First-principles data

[DFT-r2SCAN] Tl3Sc2VS6 (C2/m): unit cell volume = 540.2 Å³, number of formula units Z = 2
[DFT-PBE] BaU2Au6 (P6/mmm): volume of the conventional unit cell (Z = 1) = 217.5 Å³, volume per atom = 24.17 Å³
[DFT-r2SCAN] Fe3AlSi2 (P-3m1): unit cell volume (Z = 1) = 62.88 Å³, volume per atom = 10.48 Å³
[vdW-DF3-opt2] LiBrO3·H2O (P1): unit cell volume = 89.60 Å³, number of formula units Z = 1, volume per atom = 11.20 Å³
[SevenNet-0 (machine-learned potential)] TaGa2Al3 (P-4m2): volume of the conventional unit cell = 102.0 Å³, number of formula units Z = 1
[DFT-r2SCAN] Ta2V3B4P3 (P-6m2): volume of the unit cell = 133.8 Å³, number of formula units Z = 1
[DFT-HSE06] ZrRhSb (F-43m): conventional cell volume = 246.0 Å³, number of formula units Z = 4
[r2SCAN+rVV10] LiTi2Cl6 (P-31m): volume of the conventional unit cell = 191.8 Å³, number of atoms in the cell = 9, volume per atom = 21.31 Å³
[DFT-r2SCAN] YHg (Pm-3m): conventional cell volume (Z = 1) = 50.86 Å³
[DFT-PBEsol] Ru2GeSi (P4/mmm): unit cell volume = 51.65 Å³, number of atoms in the cell = 4
[DFT-HSE06] Y6TeO12 (R-3): cell volume (hexagonal axes, 57 atoms) = 768.9 Å³
[DFT-r2SCAN] Hf3Rh6Zn2Ga (Immm): volume of the unit cell (Z = 2) = 363.6 Å³
[DFT-r2SCAN] K2Ga3 (I4/mmm): unit cell volume = 546.2 Å³, number of formula units Z = 4
[PBE+D3(BJ)] Bi2Sb6Se5STe6 (Pm): volume of the conventional unit cell = 581.7 Å³, number of atoms in the cell = 20, volume per atom = 29.09 Å³
[DFT-r2SCAN] Sn2SeS (P4/mmm): cell volume (4 atoms) = 103.4 Å³, volume per atom = 25.84 Å³
[DFT-r2SCAN] Zr6ON2 (Pnnm): volume of the conventional unit cell = 288.4 Å³, number of atoms in the cell = 18
[vdW-DF3-opt2] boron trichloride (BCl3) (P63/m): cell volume V (Z = 2) = 194.7 Å³
[PET-MAD-S 1.6 (machine-learned potential)] In3PAsSb (Imm2): conventional cell volume (Z = 2) = 354.0 Å³
[DFT-r2SCAN] Cu2HgGeTe3Se (Cm): volume of the conventional unit cell (Z = 2) = 436.1 Å³
[DFT-PBEsol] Ba3CaAs2O (P4/mmm): volume of the conventional unit cell (Z = 1) = 240.1 Å³
[rVV10] TaMnNi6 (P4/mmm): cell volume = 96.60 Å³, number of atoms in the cell = 8
[DFT-PBEsol] GeSi3 (P3m1): cell volume V = 84.10 Å³, number of formula units Z = 1, volume per atom = 21.03 Å³
[DFT-r2SCAN] magnesium oxide (MgO) (P42/mnm): unit cell volume = 98.76 Å³, number of atoms in the cell = 8
[DFT-r2SCAN] LiNb2O5 (P1): cell volume (Z = 2) = 184.0 Å³
[PBE+D3(BJ)] W3MoSe8 (P63/mmc): volume of the conventional unit cell = 476.2 Å³, number of atoms in the cell = 24
[r2SCAN+U+rVV10] manganese uranate (MnUO4) (Imma): conventional cell volume = 306.7 Å³, number of atoms in the cell = 24
[DFT-r2SCAN] YSc4Zr (Amm2): cell volume V (Z = 2) = 310.1 Å³, volume per atom = 25.84 Å³
[DFT-PBEsol] Cd4ZnHgS6 (P1): unit-cell volume = 286.6 Å³, number of atoms in the cell = 12
[DFT-PBEsol] MgPtPdGe (Pmmm): cell volume V (4 atoms) = 60.14 Å³
[DFT-PBEsol] Lu3IrO (R-3c): unit cell volume (hexagonal axes) = 546.2 Å³, number of atoms in the cell = 30, volume per atom = 18.21 Å³
[PET-MAD-S 1.6 (machine-learned potential)] Cs2LiAg3F6 (C2): unit cell volume = 425.6 Å³, number of formula units Z = 2
[HSEsol] CuTaO3 (C2/m): volume of the conventional unit cell (Z = 8) = 547.2 Å³